[HSE06] Zr3SrN4 (P63/mmc): calculated E_gap = 0.00 eV
[r²SCAN] PdRuV6 (Pm-3): calculated E_gap = 0.00 eV
[PBEsol+DMFT] Al2V2O7 (C2/c): calculated E_gap = 0.00 eV
[r²SCAN] chalcopyrite SnBeN2: calculated E_gap = 1.71 eV
[r²SCAN] Ga4Au3La (P4/mmm): calculated E_gap = 0.00 eV
[WC] AlBP2 (R3m), at 8 GPa (remark: doubtful: the gap is so narrow that the bands may be crossed or inverted): calculated E_gap = 0.06 eV
[HSE06] V6Ca10O25 (P-3): calculated E_gap = 4.00 eV
[PBEsol] AlPd8 (I4/mmm): calculated E_gap = 0.00 eV
[LAK] SnAlCuSe4 (I-4): calculated E_gap = 1.16 eV; vs experimental value: SnAlCuSe4 (tetragonal): band gap = 1.9 eV
[PBEsol+SOC] Sc4TiVCo6 (C2/m): calculated E_gap = 0.00 eV
[LAK] Ta4WCr (P4/mmm): calculated E_gap = 0.00 eV
[r²SCAN+rVV10] Bi2MnLa6 (P-62m): calculated E_gap = 0.00 eV